First-principles data

[DFT (PBEsol)] Ag2MnMgCs2S4 [#21]: unit cell volume (20 atoms) = 514.6 Å³
[HSEsol] C15 Co2Zr: unit cell volume (Z = 8) = 349.9 Å³
[HSE06 hybrid DFT] Sc2HgSe2Te2 [#5]: unit cell volume (14 atoms) = 474.4 Å³
[r2SCAN meta-GGA] Sn2Ni5MnN2 [#139]: unit cell volume = 236.4 Å³, number of formula units Z = 2, volume per atom = 11.82 Å³
[r2SCAN meta-GGA] Bi2Pb3O8 [#12]: unit cell volume = 444.9 Å³, number of formula units Z = 2
[DFT (PBE)] Sn2Ag3Ni3 [#6]: unit cell volume = 130.6 Å³, number of formula units Z = 1
[r2SCAN meta-GGA] TiMgP2O8 [#12]: unit cell volume = 262.4 Å³, number of atoms in the cell = 24
[HSE06 hybrid DFT] CdRbBO3 [#198]: unit cell volume (24 atoms) = 404.2 Å³
[DFT (PBEsol)] Y2BaSe3 [#164]: unit cell volume = 156.8 Å³, number of atoms in the cell = 6, volume per atom = 26.14 Å³
[r2SCAN+U] Ni7O8 [#65]: unit cell volume (30 atoms) = 285.0 Å³
[DFT (PBEsol)] Ru4Co3NiAl8 [I4/mmm]: unit cell volume (Z = 2) = 395.2 Å³, volume per atom = 12.35 Å³
[DFT (PBEsol)] Al5P3O3 [Pmm2]: unit cell volume (Z = 1) = 196.3 Å³
[r2SCAN meta-GGA] NbTa2ScC4 [#10]: unit cell volume = 90.96 Å³, number of atoms in the cell = 8, volume per atom = 11.37 Å³
[PET-OMAD-S (machine-learned potential)] TiPbSe3 [#99]: unit cell volume = 131.1 Å³, number of atoms in the cell = 5
[SevenNet-0 (machine-learned potential)] alpha-quartz germanium(IV) oxide: unit cell volume (9 atoms) = 128.9 Å³
[DFT-LDA] ZnSnN2 [P-6m2]: unit cell volume (4 atoms) = 56.73 Å³